Computed values

Compound	Symmetry	Method	Result
BeHgGeSe4	I-4	DFT (PBEsol)	unit cell volume 330.0 Å³; number of formula units Z 2
orthorhombic Ba4PI5	Immm, no. 71	r2SCAN meta-GGA	cell volume V (20 atoms) 935.0 Å³